Task: estimate the DFT (LDA) result for hexagonal MgNi2Al (P63/mmc).
Answer: volume of the conventional unit cell (Z = 2) 105.8 Å³

Q: What does DFT (PBEsol) give for orthorhombic SnS2 (Pbcn)?
A: The unit cell volume (12 atoms) is 265.6 Å³.

Q: What does DFT (LDA) give for AlB7N8 (Imm2)?
A: The unit cell volume is 292.1 Å³ and the number of atoms in the cell is 32.

Q: What does DFT (PBEsol) give for orthorhombic HfRu2Ga (Immm)?
A: The conventional cell volume (Z = 2) is 119.4 Å³ and the volume per atom is 14.92 Å³.

Task: estimate the r2SCAN+U result for triclinic Fe6GaTi5O18 (P1).
Answer: conventional cell volume 314.4 Å³ and number of atoms in the cell 30

Task: estimate the DFT (r2SCAN) result for tetragonal Ag2SiAs2 (I-42d).
Answer: unit cell volume (20 atoms) 411.8 Å³ and volume per atom 20.59 Å³

Q: What does r2SCAN+rVV10 give for NbAs3O8 (Pc)?
A: The cell volume is 285.1 Å³ and the number of atoms in the cell is 24.

Q: What does WC give for tetragonal CsLiCdSe2 (I-4m2)?
A: The unit cell volume is 276.8 Å³ and the number of atoms in the cell is 10.

Task: estimate the r2SCAN+rVV10 result for Y4BCl6 (Pbam).
Answer: conventional cell volume (Z = 2) 616.7 Å³

Q: What does DFT (PBE) give for monoclinic Sr4ScNbSe8 (C2/m)?
A: The volume of the unit cell (28 atoms) is 822.2 Å³.

Task: estimate the DFT (PBEsol) result for rhombohedral Ca3Ta2O8 (R-3m).
Answer: volume of the conventional unit cell (hexagonal axes) 557.6 Å³ and number of formula units Z 3

Q: What does MACE-MPA-0 (machine-learned potential) give for rhombohedral B2NP (R3m)?
A: The unit cell volume (hexagonal axes) is 107.9 Å³, the number of formula units Z is 3 and the volume per atom is 8.991 Å³.

Q: What does MS-PBEl give for orthorhombic TiV2Ga3 (Cmmm)?
A: The volume of the conventional unit cell is 173.0 Å³ and the number of formula units Z is 2.

Task: estimate the DFT (r2SCAN) result for Ba5Rh3N3 (P-62m).
Answer: unit cell volume 265.1 Å³, number of formula units Z 1 and volume per atom 24.10 Å³

Q: What does DFT (r2SCAN) give for trigonal MgZn4Se5 (P3m1)?
A: The unit-cell volume is 468.6 Å³, the number of formula units Z is 2 and the volume per atom is 23.43 Å³.

Q: What does r2SCAN+rVV10 give for monoclinic Cd3O2S (Cc)?
A: The volume of the unit cell (Z = 4) is 445.0 Å³.

Task: estimate the DFT (PBE) result for LuTaO4 (Pmn21).
Answer: cell volume (12 atoms) 256.1 Å³

Q: What does PET-OMAD-S (machine-learned potential) give for Zn2SSe (P3m1)?
A: The unit cell volume is 332.3 Å³ and the number of atoms in the cell is 16.

Task: estimate the r2SCAN+U result for monoclinic Ba3AgCoFeO8 (Cm).
Answer: unit cell volume (Z = 2) 436.0 Å³ and volume per atom 15.57 Å³

Q: What does DFT (r2SCAN) give for tetragonal InTe (I4/mcm)?
A: The unit cell volume (16 atoms) is 533.1 Å³ and the volume per atom is 33.32 Å³.

Task: estimate the EAM (force field) result for monoclinic PdCo6 (C2/m).
Answer: unit cell volume 165.3 Å³, number of atoms in the cell 14 and volume per atom 11.80 Å³

Task: estimate the hybrid DFT (HSE06) result for tetragonal Li2AgSO4F (P-42m).
Answer: unit cell volume (Z = 1) 108.3 Å³

Q: What does r2SCAN+U give for monoclinic Na2NiF4 (P21/c)?
A: The volume of the conventional unit cell (14 atoms) is 174.2 Å³ and the volume per atom is 12.44 Å³.

Task: estimate the r2SCAN+rVV10 result for Na3Eu3Bi2Sb (P-62m).
Answer: cell volume V (9 atoms) 280.2 Å³